Na12HfO6 (space group R-3)
functional: r²SCAN
minimum principal-axis plasma energy ħω_p,min: 1.45 eV
principal plasma energy ratio ħω_p,mid/ħω_p,max: 1
solar absorptance of a flat surface: 72 %
T_vis (daylight, 10 nm thick film): 73 %
Q_LSP (−ε′/ε″) at 633 nm: 0.00
reflectivity at 633 nm: 13 %

monoclinic Ba3 La1 N8 Ti2 Zr2 (space group Pm, No. 6)
functional: r2SCAN+rVV10
minimum principal-axis plasma energy ħω_p,min: 1.23 eV
principal plasma energy ratio ħω_p,mid/ħω_p,max: 0.91
solar absorptance of a flat surface: 75 %
T_vis (daylight, 10 nm thick film): 75 %
Q_LSP (−ε′/ε″) at 1550 nm: 0.88
reflectivity at 1550 nm: 50 %

NbSe4 (space group P4/mcc)
functional: r²SCAN
minimum principal-axis plasma energy ħω_p,min: 2.19 eV
principal plasma energy ratio ħω_p,mid/ħω_p,max: 0.57
solar absorptance of a flat surface: 61 %
T_vis (daylight, 10 nm thick film): 37 %
Q_LSP (−ε′/ε″) at 633 nm: 0.00
reflectivity at 633 nm: 37 %

rhombohedral N8 Sc5 Ti1 Zr2 (space group R-3m, No. 166)
functional: r²SCAN
minimum principal-axis plasma energy ħω_p,min: 2.65 eV
principal plasma energy ratio ħω_p,mid/ħω_p,max: 1
solar absorptance of a flat surface: 46 %
T_vis (daylight, 200 nm thick film): 5 %
Q_LSP (−ε′/ε″) at 555 nm: 0.00
reflectivity at 555 nm: 11 %

orthorhombic Ag1 Mg1 Na1 Pd1 Sb2 (space group Pmm2, No. 25)
functional: r2SCAN+rVV10
minimum principal-axis plasma energy ħω_p,min: 4.60 eV
principal plasma energy ratio ħω_p,mid/ħω_p,max: 0.90
solar absorptance of a flat surface: 40 %
T_vis (daylight, 10 nm thick film): 77 %
Q_LSP (−ε′/ε″) at 633 nm: 1.06
reflectivity at 633 nm: 52 %

tetragonal Ba5 O4 (space group I4/mmm, No. 139)
functional: r²SCAN
minimum principal-axis plasma energy ħω_p,min: 1.71 eV
principal plasma energy ratio ħω_p,mid/ħω_p,max: 1
solar absorptance of a flat surface: 72 %
Q_LSP (−ε′/ε″) at 1550 nm: 1.75
reflectivity at 1550 nm: 61 %
reflectance difference between polarizations at 1550 nm: 35 points

rhombohedral I2 La2 S1 (space group R-3m, No. 166)
functional: r²SCAN
minimum principal-axis plasma energy ħω_p,min: 0.13 eV
principal plasma energy ratio ħω_p,mid/ħω_p,max: 1
solar absorptance of a flat surface: 61 %
T_vis (daylight, 10 nm thick film): 64 %
Q_LSP (−ε′/ε″) at 633 nm: 0.00
reflectivity at 633 nm: 23 %